Simulation summary

Formula & Symmetry & Method & Result \\
\hline
Hf5Ru4Al & P4/mmm & r²SCAN & Hf-5d N(E$_{F}$) per eV per Hf atom 0.45; Ru-4d N(E$_{F}$) per eV per Ru atom 0.52; Al-3p N(E$_{F}$) per eV per Al atom 0.085 \\
Ag1 In1 La1 Mg1 & F$\bar{4}$3m & r²SCAN & La-5d N(E$_{F}$) per eV per La atom 0.70; La-4f N(E$_{F}$) per eV per La atom 0.10; Ag-4d N(E$_{F}$) per eV per Ag atom 0.039; In-5s N(E$_{F}$) per eV per In atom 0.016; In-5p N(E$_{F}$) per eV per In atom 0.45 \\
F8 Hg1 K1 Pd2 & P$\bar{1}$ & r²SCAN & Hg-5d N(E$_{F}$) per eV per Hg atom 0.005; Pd-4d N(E$_{F}$) per eV per Pd atom 0.82; F-2p N(E$_{F}$) per eV per F atom 0.054 \\
Ga1 Ir1 Mn2 & P4/mmm & r²SCAN & Mn-3d N(E$_{F}$) per eV per Mn atom 0.41; Ir-5d N(E$_{F}$) per eV per Ir atom 0.45; Ga-4s N(E$_{F}$) per eV per Ga atom 0.12; Ga-4p N(E$_{F}$) per eV per Ga atom 0.23 \\
La8 P3 S4 Se1 & R$\bar{3}$m & r2SCAN+rVV10 & La-5d N(E$_{F}$) per eV per La atom 0.50; La-4f N(E$_{F}$) per eV per La atom 0.094; P-3p N(E$_{F}$) per eV per P atom 0.059; Se-4p N(E$_{F}$) per eV per Se atom 0.052; S-3p N(E$_{F}$) per eV per S atom 0.047 \\
Al1 Rh2 Y1 & Fm$\bar{3}$m & r²SCAN & Y-4d N(E$_{F}$) per eV per Y atom 0.22; Rh-4d N(E$_{F}$) per eV per Rh atom 0.10; Al-3p N(E$_{F}$) per eV per Al atom 0.22 \\
Co1 Ge4 Ir3 La2 & P$\bar{4}$m2 & r²SCAN & La-5d N(E$_{F}$) per eV per La atom 0.62; La-4f N(E$_{F}$) per eV per La atom 0.085; Co-3d N(E$_{F}$) per eV per Co atom 0.72; Ir-5d N(E$_{F}$) per eV per Ir atom 0.47; Ge-4s N(E$_{F}$) per eV per Ge atom 0.039; Ge-4p N(E$_{F}$) per eV per Ge atom 0.36 \\
Ga3 Mg1 Ti5 & P6$_{3}$/mcm & r²SCAN & Ti-3d N(E$_{F}$) per eV per Ti atom 1.16; Ga-4s N(E$_{F}$) per eV per Ga atom 0.009; Ga-4p N(E$_{F}$) per eV per Ga atom 0.13 \\
TiIrGa & P-62m & r²SCAN & Ti-3d N(E$_{F}$) per eV per Ti atom 0.24; Ir-5d N(E$_{F}$) per eV per Ir atom 0.066; Ga-4s N(E$_{F}$) per eV per Ga atom 0.007; Ga-4p N(E$_{F}$) per eV per Ga atom 0.089 \\
Ge1 Rh5 Sn1 & P4/mmm & r²SCAN & Rh-4d N(E$_{F}$) per eV per Rh atom 0.91; Sn-5s N(E$_{F}$) per eV per Sn atom 0.13; Sn-5p N(E$_{F}$) per eV per Sn atom 0.15; Ge-4s N(E$_{F}$) per eV per Ge atom 0.017; Ge-4p N(E$_{F}$) per eV per Ge atom 0.28 \\
Al2 Ba3 Si4 & C2/m & r²SCAN & Ba-5d N(E$_{F}$) per eV per Ba atom 0.060; Al-3p N(E$_{F}$) per eV per Al atom 0.009; Si-3p N(E$_{F}$) per eV per Si atom 0.056 \\
Mn1 Ni6 Zn3 & P2$_{1}$/m & r²SCAN & Mn-3d N(E$_{F}$) per eV per Mn atom 0.24; Ni-3d N(E$_{F}$) per eV per Ni atom 0.59; Zn-3d N(E$_{F}$) per eV per Zn atom 0.011 \\